AuGe2Mn2 (space group Pmma) by r2SCAN meta-GGA => convex hull distance ΔE_hull 132 meV atom⁻¹, cohesive energy (E_coh) 3.60 eV/atom, N(EF) 0.37 per eV per atom, bare Sommerfeld coefficient 4.35 mJ/(mol K²), density 9.19 g/cc, formation energy with SOC -0.080 eV/atom
amorphous Bi0.69Si0.16Nb0.15O1.73 by r2SCAN+rVV10 (remark: a learned potential made the glass) => S_vib at T = 300 K 3.03 k_B per atom, zero-point vibrational energy 62.2 meV atom⁻¹
FeC2 (iron dicarbide) (space group Pmmn) by PBEsol+DMFT => Sommerfeld coefficient 8.349 mJ/(mol K²)
Ga3RhY2 (space group P63/mmc) by r2SCAN meta-GGA => convex hull distance ΔE_hull 65 meV atom⁻¹, cohesive energy (E_coh) 4.50 eV/atom, N(EF) 0.47 per eV per atom, bare Sommerfeld coefficient 6.60 mJ/(mol K²), density 7.26 g/cc